formula  theory  interface energy [J/m²]
ZrOs2 on top of 6H-SiC(000-1)  r²SCAN  1.05
Zr2Si on Si(001), with segregated Hf  r²SCAN  0.42
Ti2AlC on top of AlGaN2(10-10)  r²SCAN  -1.34
Bi on Ge(110)  r²SCAN  0.532
Nb3Sn on top of diamond(110)  r²SCAN  3.15
YIr2 on top of AlN(000-1)  r²SCAN  1.68
TaSi2 on Si(111), with segregated In  r²SCAN  1.83
NbGe2 on top of Ge(111)  r²SCAN  1.48
V3Rh on top of CdSe(10-10)  r²SCAN  1.03
Zr2Cu on top of β-Ga2O3(-201)  r²SCAN  -4.34
NbC on top of InGaP2(110)  r²SCAN  0.57
HfMo2 on top of GaN(000-1)  r²SCAN  0.29
Pd on Ge(001)  r²SCAN  -2.53
Pt on top of GaAs(110)  r²SCAN  -0.862
HfSn on top of Si(110)  r²SCAN  -0.13
ErPt3 on top of BAs(001)  r²SCAN  0.43
Y5Sn3 on top of CdZnTe2(001)  r²SCAN  -0.68
Al on top of GaP(001)  r²SCAN  0.34
C49-TiSi2 on Si(110), with segregated Te  r²SCAN  1.44
RuAl on top of AlN(000-1)  r²SCAN  2.79
Ti5Si3 on top of Si(001), with interfacial As  r²SCAN  0.74
YPt3 on top of Ge(001)  r²SCAN  -0.09
Er3Si5 on top of AlP(001)  r²SCAN  0.14
NbAu2 on top of Si(111)  r²SCAN  0.75